At the r²SCAN level, monoclinic HfK2NpS4 (P2/m) shows a formation enthalpy of -1.80 eV/atom.
At the r²SCAN+rVV10 with HSE06 band edges level, Te vacancy in Mg2TeSe (I-42d) (remark: further charges may be stable) shows an unpaired electron count at charge +2 of 0.00, an unpaired electron count at charge 0 of 0.00 and an unpaired electron count at charge -1 of 1.
According to PBEsol, the neutral nitrogen self-interstitial in trigonal Hf3N2Sc (P-3m1) (36-atom cell, from the pure elements) has a ΔEf of -4.00 eV.
At the r²SCAN+rVV10 level, triclinic C16H16O3 (P-1) shows a B/G of 2.13, a P-wave velocity VP of 3.67 km/s, a sound velocity vT (shear mode) of 1.97 km/s, a Debye sound velocity vD of 2.20 km/s, a Debye temperature θD of 315 K and a minimum lattice contribution to the thermal conductivity of 0.98 W m⁻¹ K⁻¹.
At the PBEsol level, tetragonal Cu2Ti3 (I4/mmm) shows a lowest zone-center optical phonon frequency (negative if imaginary) of 153.5 cm⁻¹.
According to r²SCAN, tetragonal GdLiOS (P4/nmm) has a size of the Gd NMR quadrupolar coupling CQ of 429 MHz, a highest NQR transition frequency for Gd of 215 MHz, a Vzz(O) of 0.95 ×10²¹ V/m², an O-site field-gradient asymmetry parameter of 0.00, a size of the O NMR quadrupolar coupling CQ of 0.585 MHz and a highest NQR transition frequency for O of 0.176 MHz.
According to r²SCAN, tetragonal Ce4S10U (I4/m) has an effective DOS Nv (T = 300 K) of 8.8e+19 per cm³, an energy offset ΔE to the next same-spin valence band of 0.07 eV and an energy separation between the spin-up and spin-down valence-band maxima of 0.82 eV.
At the r²SCAN with HSE06 band edges level, Cl on O's site in Tl2(IO3)3 (P-1) (site 2i at 0.41 0.2 0.41) shows an unpaired electron count at charge +1 of 0.00, an unpaired electron count at charge 0 of 1 and an unpaired electron count at charge -1 of 0.00.
According to HSE06, monoclinic In2Te3 (C2/m) has a computed Eg (monolayer) of 1.34 eV.
At the HSE06 level, BaHOAt (C2/m) shows a formation enthalpy of -2.04 eV/atom.
According to AM05, In4Cu4BiSb3 (P-43m) has a mean atomic volume of 22.0 Å3/atom.
According to r²SCAN+U, monoclinic Ba3Mn2O9Ta (C2/m) has a single-crystal elastic constant C11 of 266 GPa, a single-crystal elastic constant C12 of 92.0 GPa, a single-crystal elastic constant C13 of 73.1 GPa, a single-crystal elastic constant C22 of 337 GPa, a single-crystal elastic constant C23 of 86.5 GPa and a single-crystal elastic constant C33 of 319 GPa.
According to r²SCAN, orthorhombic AsMg2N3 (Cmc21) (at 300 K) has a cubic-to-harmonic force ratio in percent at classical thermal displacements of 14, a percentage of the inverse lifetime of heat-carrying phonons due to four-phonon collisions of 2 and a percentage contribution of tunneling to thermal conductivity of 1.
According to PBE0, zinc replacing tin neighboring nitrogen replacing oxygen in rutile O2Sn (remark: N_O–Zn_Sn(+5) may not be converged) has a (5+/3+) defect level above the top of the valence band of 0.48 eV.
At the r²SCAN level, triclinic Ni7PdSi8 (P-1) shows a mean atomic volume of 12.3 Å3/atom.
At the r²SCAN + spin-orbit coupling level, hole carriers in monoclinic GeKS4Tb (P21) shows a maximum S²σ/τ at 300 K of 10 ×10¹⁰ W/(m K² s), a maximum S²σ/τ at 600 K of 17 ×10¹⁰ W/(m K² s) and a maximum S²σ/τ at 900 K of 23 ×10¹⁰ W/(m K² s).